Calculated properties

ZnIn2TeSe3 (P1), Li dopant on a Zn site; r2SCAN+rVV10 with HSE06 band edges (remark: further charges may be stable); (0/-) defect level above the top of the valence band: 0.20 eV; (0/-) defect level below the bottom of the conduction band: 1.46 eV
BaGe2P2 (P4_2mc), H in an interstitial position; DD-RSH-CAM; (+/-) defect level above the top of the valence band: 0.97 eV; (+/-) defect level below the bottom of the conduction band: 0.26 eV